Computed values

Q: What does r²SCAN+D3(BJ)-ATM+SOC give for monoclinic In$_{5}$GaAs$_{2}$Bi$_{4}$ (C2, #5)?
A: The formation energy per atom is -0.1 eV per atom.

Q: What does r²SCAN give for a monoclinic Co$_{2}$TaB(0 1 1) slab (P2$_{1}$/c, #14) (top layer Co, then B)?
A: The surface formation energy is 3.0 J m-2.

Task: estimate the r²SCAN result for tetragonal Ga$_{2}$CuAsS$_{2}$ (I-4m2, #119) (at 600 K).
Answer: intragrain lattice thermal conductivity along a for a grain size of 100 nm 3.0 W/(m·K), lattice thermal conductivity κ$_{L}$ of an individual 100 nm crystallite along the b axis 3.0 W/(m·K) and κ$_{L}$ along c in a single 100 nm grain 1.6 W/(m·K)

Q: What does r²SCAN give for Hf3Nb2Ga3 (P63/mcm)?
A: The root-mean-square displacement of hafnium along the c axis at 298 K is 0.069 Å, the rms vibrational amplitude of hafnium in a direction perpendicular to c at 298 K is 0.065 Å, the root-mean-square displacement of niobium along the c axis at 298 K is 0.055 Å, the rms vibrational amplitude of niobium in a direction perpendicular to c at 298 K is 0.063 Å, the root-mean-square displacement of gallium along the c axis at 298 K is 0.082 Å and the rms vibrational amplitude of gallium in a direction perpendicular to c at 298 K is 0.065 Å.